DFT results

crystal  symmetry  experimental value  theory  constant-pressure heat capacity at 300 K from a machine-learning potential [J/(mol K)]
SrCeN2  R-3m  -  a learned potential, quasi-harmonic to first order, at constant pressure, on a structure that the potential relaxed and DFT didn't  89.2
beta-ZnB4O7  -  -  a learned potential, quasi-harmonic to first order, at constant pressure, without any electrons' part, on a structure that the potential relaxed and DFT didn't  149
Cs2CaHgF6  Fm-3m  -  a learned potential, quasi-harmonic to first order, at constant pressure, on a structure that the potential relaxed and DFT didn't  234
rocksalt LaSb  Fm-3m  -  a learned potential, quasi-harmonic to first order, at constant pressure, without any electrons' part, on a structure that the potential relaxed and DFT didn't  49.4
ordered In0.5Al0.5BO3  R-3  -  a learned potential, quasi-harmonic to first order, at constant pressure, without any electrons' part, on a structure that the potential relaxed and DFT didn't  74.0
BaAlSi5O2N7  P1  -  a learned potential, quasi-harmonic to first order, at constant pressure, without any electrons' part, on a structure that the potential relaxed and DFT didn't  234
CdAl6SiSb8  P-42m  -  a learned potential, quasi-harmonic to first order, at constant pressure, without any electrons' part, on a structure that the potential relaxed and DFT didn't  366
LaSe  Fm-3m  heat capacity 11.757 cal/(mol K) (298 K)  a learned potential, quasi-harmonic to first order, at constant pressure, without any electrons' part, on a structure that the potential relaxed and DFT didn't  49.0
Cs2SrMnF6  Fm-3m  -  a learned potential, quasi-harmonic to first order, at constant pressure, on a structure that the potential relaxed and DFT didn't  234
Ag4HgGe2S7  Cc  -  a learned potential, quasi-harmonic to first order, at constant pressure, on a structure that the potential relaxed and DFT didn't  321
ordered Ge0.625Si0.375O2  Cmmm  -  a learned potential, quasi-harmonic to first order, at constant pressure, without any electrons' part, on a structure that the potential relaxed and DFT didn't  46.5
AgAlO2  R-3m  -  a learned potential, quasi-harmonic to first order, at constant pressure, without any electrons' part, on a structure that the potential relaxed and DFT didn't  73.2